Simulation summary

Compound; Symmetry; System; experimental value; Theory; Remark; Result
Cd₂S₄Si; I-42m; -; -; r2SCAN+rVV10; -; mean electron effective mass 0.27 m_e
C₁₂H₂₀CuN₁₀O₆; P-1; -; -; r2SCAN+rVV10; -; "electron density of states mass 18 m_e; effective density of conduction states at 300 K 2e+21 per cm³; distance to the next conduction band of its spin 1.15 eV; distance to the conduction bottom of the other spin 1.16 eV; hole mass 19 m_e; hole density of states mass 8.9 m_e"
a-As₃₂Sb₃₁Te₃₇; -; -; -; r2SCAN; a learned potential made the glass; static dielectric constant 37.599
Hf2ReRh; P4/mmm; -; -; r2SCAN-L; doubtful; mean Fermi velocity 4.613 10⁵ m/s
a-Si₀.₄N₀.₄O₀.₂; -; Mgᵢ defect, site average; -; HSE06; "this method failed its lab check in oxides; a learned potential made the glass"; "transition level above valence band (+2/0) 2.63 eV; transition level below conduction band (+2/0) 2.05 eV"
La₅Mg₂; C2/m; -; -; r2SCAN; -; "elastic constant (C44) 28.9 GPa; elastic constant (C55) 17.4 GPa; elastic constant (C66) 26.1 GPa; elastic constant (C15) 7.5 GPa; elastic constant (C25) -0.2 GPa; elastic constant (C35) -7.5 GPa"
InPd₃; Pm-3m; Lu_In defect, substituted fraction x = 1/8; -; optPBE-vdW; -; density of states within about 0.4 eV of the Fermi level 0.761 states/eV per atom
AlGaSe₄Sr; P4/nbm; n-type carriers; -; r2SCAN with spin–orbit coupling; -; "Seebeck coefficient at 900 K (doping 1e+18 per cm³) -518 μV/K; Seebeck coefficient at 900 K (doping 1e+19 per cm³) -324 μV/K; Seebeck coefficient at 900 K (doping 1e+20 per cm³) -158 μV/K"
c-boron monoarsenide; -; Al_B defect, growth conditions giving the lowest defect formation energy; -; r2SCAN with HSE06 band edges; -; formation energy with Fermi level in mid gap 2.09 eV
Mg3In4Sn; C2/m; -; -; r2SCAN; -; "interband ε2 (0.5 eV) 154; interband ε2 (0.75 eV) 86; interband ε2 (1 eV) 51; interband ε2 (1.25 eV) 46; interband ε2 (1.5 eV) 40; interband ε2 (2 eV) 20"
AsCuRa; P6₃/mmc; -; -; HSE06; -; theoretical band gap 0.15 eV
AuPd₆Pu; P4/mmm; -; -; r2SCAN; -; net magnetic moment 0.00 μB/atom
CeSi₅; Immm; -; -; r2SCAN; -; volume 17.5 Å³/atom
cubic SnF₃(100)/tetragonal Cu₂CdSiTe₄(001) junction; -; -; -; r2SCAN+rVV10 with HSE06 band edges; -; "valence offset (film less substrate) -2.75 eV; conduction offset (film less substrate) 0.0835 eV"
Ba₂Mo₃O₁₀; C2/m; -; -; r2SCAN+U; -; "shear modulus 55.2 GPa; Young's modulus 141 GPa; Poisson ratio 0.27; density 5.88 g/cm³; hydrostatic bulk modulus 101 GPa; universal anisotropy index 0.33"
VMoO5; P4/n; (201) surface, ending in O over O (out of VO2), VO (out of VO2) and O, from the bulk band edges; -; r2SCAN+rVV10; -; surface electron affinity 5.15 eV
AuCrI₄; C2/c; -; -; r2SCAN+U+rVV10; -; "electrons per atom (filled shells, Au 5d) 9.7; band centre from the valence band top (filled shells, Au 5d) -2.41 eV; electrons per atom (filled shells, Cr 3d) 4.7; band centre from the valence band top (filled shells, Cr 3d) -2.41 eV; electrons per atom (filled shells, I 5p) 5.2; band centre from the valence band top (filled shells, I 5p) -2.12 eV"
NiTiWO6; P42nm; -; -; r2SCAN+U; -; "density 6.67 g/cm³; energy above competing phases 33 meV/atom"
AlS₃Si; P-31m; -; -; r2SCAN+rVV10; -; mean electron effective mass 0.44 m_e
Cs₂F₆NaPr; Fm-3m; -; -; HSE06; 4f levels left out; theoretical least direct gap 8.92 eV
ordered In₀.₁₂₅Ga₀.₈₇₅P; Amm2; As_P defect (site 3 of 4), substituted fraction x = 1/16; -; r2SCAN+D4; -; "theoretical widest gap near the Fermi level 1.771 eV; theoretical gap between filled and empty levels 1.771 eV"
Fr₂I₆KTb; Fm-3m; -; -; r2SCAN+rVV10; -; "electron density of states mass 5.3 m_e; effective density of conduction states at 300 K 3.1e+20 per cm³; distance to the next conduction band 0.00 eV; hole mass 1.6 m_e; hole density of states mass 6.2 m_e; effective density of valence states at 300 K 3.9e+20 per cm³"
Cl₆CrCs₂Rb; Fm-3m; -; -; r2SCAN+U+rVV10; -; "electron density of states mass 12 m_e; effective density of conduction states at 300 K 9.8e+20 per cm³; distance to the next conduction band of its spin 0.00 eV; hole mass 17 m_e; hole density of states mass 20 m_e; effective density of valence states at 300 K 2.2e+21 per cm³"
W2NiB2; P4/mbm; -; -; r2SCAN; -; formation energy -0.36 eV/atom
AgMg₃; P6₃/mmc; (10-10) face; -; r2SCAN; -; surface energy 0.80 J/m2
As₄Pb₉S₁₅; R3m; -; -; r2SCAN+rVV10; -; "mean Bader charge (Pb) 1.09 e; mean Bader charge (As) 0.82 e; mean Bader charge (S) -0.87 e"
N₄TiZr₂; P2₁/c; -; -; r2SCAN; -; net magnetic moment 0.00 μB/atom
elemental fluorine; R-3m; -; -; SevenNet-l3i5+D3(BJ) (machine-learned potential); -; lowest optical phonon at the zone centre (negative if imaginary) -77.43 cm⁻¹
Co₄Ge₄In₂Sr; I-42m; -; -; r2SCAN; -; "nearest neighbours (Co–Ge) 2.29 Å; nearest neighbours (Co–In) 2.68 Å; nearest neighbours (Sr–Ge) 3.09 Å"
Ag3Zn2Ga3; P-1; -; -; r2SCAN; -; "colour CIELAB (L*) 89; colour CIELAB (a*) 0.00; colour CIELAB (b*) 2; colour CIELAB (C*) 2"
dibismuth triselenide; P2₁/m; -; Bi2Se3 (trigonal, R-3m): electron mass 0.15 m_e (density-of-states); optB88-vdW; -; mean electron effective mass 0.17 m_e
InLaPdPt; P6₃mc; -; -; MACE-MPA-0 (machine-learned potential); -; lowest optical phonon at the zone centre (negative if imaginary) 44.23 cm⁻¹